Calculated properties

Crystal	Method	Remark	Calculated band-gap energy of the gate insulator [eV]
GaN–La₀.₆Al₀.₄O₁.₅ interface	dielectric-dependent PBE0	a learned potential made the glass	5.968
4H-SiC–Al₀.₈Mg₀.₂O₀.₈₅N₀.₃₇ interface	dielectric-dependent PBE0	a learned potential made the glass	5.20
GaN–PrScO₃ interface	dielectric-dependent PBE0	a learned potential made the glass; 4f levels left out	5.340
GaN–Al₀.₈Si₀.₂O₁.₁₆N₀.₂₉ interface	dielectric-dependent PBE0	a learned potential made the glass	6.461
GaN–Si₀.₈Mg₀.₂O₁.₈ interface	dielectric-dependent PBE0	a learned potential made the glass	8.71
monolayer MoS₂–Y₀.₆Ti₀.₄O₁.₇ interface	dielectric-dependent PBE0	a learned potential made the glass; this method failed its lab check	5.472
amorphous ScTaO4 on GaN	dielectric-dependent PBE0	a learned potential made the glass	5.745
GaN–Al₀.₉Ti₀.₁O₁.₅₅ interface	dielectric-dependent PBE0	a learned potential made the glass	6.97
monolayer WS₂–Hf₀.₉Si₀.₁O₁.₄₅N₀.₃₆ interface	dielectric-dependent PBE0	a learned potential made the glass; this method failed its lab check	4.940
GaN–Ta₀.₈Mg₀.₂O₂.₂ interface	dielectric-dependent PBE0	a learned potential made the glass	5.910
Si–Zr₀.₈Ta₀.₂O₂.₁ interface	dielectric-dependent PBE0	a learned potential made the glass; this method failed its lab check	5.548
4H-SiC–Y₀.₆Al₀.₄O₁.₅ interface	dielectric-dependent PBE0	a learned potential made the glass	6.21
amorphous Tm0.7Al0.3O0.91N0.39 on GaN	dielectric-dependent PBE0	a learned potential made the glass; 4f levels left out	4.202
amorphous Si2Y2O7 on InP	dielectric-dependent PBE0	a learned potential made the glass; this method failed its lab check	7.296
monolayer MoSe₂–Ga₂O₃ interface	dielectric-dependent PBE0	a learned potential made the glass; this method failed its lab check	4.686
amorphous Ga2O3 on monolayer MoTe2	dielectric-dependent PBE0	a learned potential made the glass; this method failed its lab check	4.686
amorphous Ta0.9Be0.1O2.01N0.22 on monolayer WSe2	dielectric-dependent PBE0	a learned potential made the glass; this method failed its lab check	4.673
GaAs–Mg₂Nd₂O₅ interface	dielectric-dependent PBE0	a learned potential made the glass; this method failed its lab check; 4f levels left out	5.235